Computed values

Calculations on electrons in elpasolite Cs2NaErF6 with r2SCAN with spin–orbit coupling yield a peak τ-scaled power factor σS²/τ at 300 K of 2.8 ×10¹⁰ W/(m K² s), a peak τ-scaled power factor σS²/τ at 600 K of 7.7 ×10¹⁰ W/(m K² s) and a peak τ-scaled power factor σS²/τ at 900 K of 14 ×10¹⁰ W/(m K² s). Calculations on Hf3Pd2PtAl3 (#174) with r²SCAN yield a volume-specific absorption cross-section σ_abs/V of a small sphere in H₂O (400–700 nm) of 13 μm²/μm³ and a volume-specific absorption cross-section σ_abs/V of a small sphere in H₂O (700–1350 nm) of 3.7 μm²/μm³. With r2SCAN+rVV10, we obtain for KTl2SeF (#11) an electron effective mass along the b axis of 0.29 m0, a m_e*[100] of 0.51 m0 and an electron m* (∥ c) of 1.1 m0. Calculations on Pt6CuGa (#123) with r²SCAN yield a magnitude of e²qQ/h at the Ga site of 2.07 MHz and a highest NQR transition frequency for Ga of 1.03 MHz. Calculations on Ge24Sb37Se39 glass with r2SCAN+rVV10 (remark: a learned potential made the glass) yield a c_v (harmonic, 100 K) of 0.198 J/g·K, a c_v (harmonic, 150 K) of 0.230 J/g·K, a c_v (harmonic, 200 K) of 0.245 J/g·K, a c_v (harmonic, 250 K) of 0.252 J/g·K, a c_v (harmonic, 300 K) of 0.257 J/g·K and a c_v (harmonic, 400 K) of 0.261 J/g·K. With BLYP, we obtain for Li2SiO3 (#36) a theoretical E_g of 5.26 eV. Calculations on Ca3CuNi2(PO4)4 (#15) with r2SCAN+U yield an average volume per atom of 12.2 A^3/atom. Calculations on Ba2BiCu3O6 (P4/mmm) with r2SCAN+U yield a formation energy of -1.63 eV/atom. With r2SCAN with HSE06 band edges, we obtain for a Li-for-Mg substitution in orthorhombic MgGeN2 (#33) (in the growth that favours it most) (remark: further charges may be stable) a formation energy (charge 0, Fermi level at VBM) of 2.53 eV and a formation energy (charge -1, Fermi level at VBM) of 3.56 eV. With N12, we obtain for AgPtAs (#216) a lowest optical phonon frequency at Γ (imaginary shown as negative) of 118.5 cm^-1. Calculations on LaY2Si4 (#71) with r²SCAN yield a shear elastic modulus of 64.5 GPa, an E-modulus of 157 GPa, a ν of 0.22, a D_calc of 4.71 g cm⁻³, a bulk modulus B of 92.4 GPa and a universal anisotropy index A^U of 0.42. With r²SCAN, we obtain for Hf4In2CN (#164) an EFG tensor eigenvalue V_zz for N of -0.46 ×10²¹ V/m², a N-site field-gradient asymmetry parameter of 0.00, a magnitude of e²qQ/h at the N site of 0.227 MHz and a highest NQR transition frequency for N of 0.170 MHz. With r²SCAN, we obtain for LaSc2MgAu4 (#166) an ε_2 at 3 eV excluding the intraband (Drude) term of 6.8 and an ε_2 at 5 eV excluding the intraband (Drude) term of 9.4. Calculations on HfSi3CGe3 (#160) with HSE12 yield a theoretical E_g of 0.57 eV. Calculations on YSbS3 (#11) with r2SCAN+rVV10 yield a nearest-neighbour Sb–S distance of 2.49 Å and a nearest-neighbour Y–S distance of 2.73 Å. With r²SCAN, we obtain for InGa3AsN3 (Pm) a D_calc of 6.185 g cm⁻³, an avg. NN distance r_NN of 2.029 Å, a unit cell dimension a of 5.737 Å, a lattice constant b of 3.443 Å, a unit-cell parameter c of 5.994 Å and a β (conventional cell) of 90.25 degrees. With r2SCAN with HSE06 band edges, we obtain for a Dy-for-Al substitution in Rh2O3(II)-type Al2O3 (in the growth that favours it most) a formation energy (charge 0, Fermi level at VBM) of 3.01 eV. With r2SCAN+rVV10, we obtain for Rb3Li2PbCl9 (#164) a nearest-neighbour Li–Cl distance of 2.28 Å, a nearest-neighbour Pb–Cl distance of 2.53 Å and a nearest-neighbour Rb–Cl distance of 3.41 Å. With r²SCAN, we obtain for BiRhTiO6 (#149) a u_rms,∥c(Bi, 298 K) of 0.066 Å, an rms displacement of Bi perpendicular to c at 298 K of 0.071 Å, a u_rms,∥c(Rh, 298 K) of 0.066 Å, an rms displacement of Rh perpendicular to c at 298 K of 0.057 Å, a u_rms,∥c(Ti, 298 K) of 0.083 Å and an rms displacement of Ti perpendicular to c at 298 K of 0.080 Å. Calculations on Cs2RbMgBr5 (#71) with r2SCAN+rVV10 yield an electron effective mass of 0.40 m0. With r2SCAN+rVV10, we obtain for Ba2MnGaS5 (#36) a hole effective mass along [100] of 0.70 m0 and a m_h* (∥ c) of 24 m0. Calculations on YNiBC (#129) with r2SCAN with spin–orbit coupling (remark: The undoped crystal's own electrons and holes change the coefficient by 10 μV/K or more up to 10²¹ per cm³ at 300 K, up to 10²¹ at 600 K and up to 10²¹ at 900 K, and the second set's often at heavier doping and lower temperature too. Those values, of which some even have their sign reversed, hang on the overlap, and on giving electrons and holes the same relaxation time. r2SCAN can close a real gap. HSE06 gives these bands no gap) yield a Seebeck coefficient at zero doping and T = 300 K of -5 μV/K, a Seebeck coefficient at zero doping and T = 600 K of -9 μV/K and a Seebeck coefficient at zero doping and T = 900 K of -13 μV/K. Calculations on Rh4AuZn5 (P4/mmm) with r²SCAN yield a mean Bader effective charge Q_B of Rh of -0.48 e, a mean Bader effective charge Q_B of Au of -0.53 e and a mean Bader effective charge Q_B of Zn of 0.49 e. Calculations on TaWReBe (#216) with r²SCAN yield a D_calc of 15.97 g cm⁻³, a ΔE vs. competing phases of 638 meV atom⁻¹, a cohesion energy of 6.55 eV/atom and a N(E_F) of 0.83 per eV per atom.